Computed values

[r²SCAN+rVV10] 1T-TiSe₂ (P3̄m1): unit-cell volume (Z = 1) = 66.15 Å³
[r²SCAN] Ba2PtO (P63/mmc): cell volume = 210.1 Å³, number of formula units Z = 2
[HSE] Hg2Sn2As3Sb (C2): conventional cell volume (16 atoms) = 479.2 Å³
[r²SCANh] MgUHf₂₂O₂₄N₁₆ (Pm): volume of the unit cell = 892.2 Å³, number of atoms in the cell = 64
[r²SCAN+rVV10] half-Heusler TaRuSb: unit cell volume = 232.2 Å³, number of formula units Z = 4
[SevenNet-0 (machine-learned potential)] Nb₃Au (P4/mmm) (remark: doubtful: it relaxed to a cell whose proportions differ from the given one's by over 8%): cell volume (Z = 1) = 73.76 Å³
[r²SCAN+rVV10] 2H-NbS₂: unit cell volume = 117.3 Å³, number of formula units Z = 2
[HSE06+D3] AsSeBr (P2₁/m): cell volume = 163.3 Å³, number of atoms in the cell = 6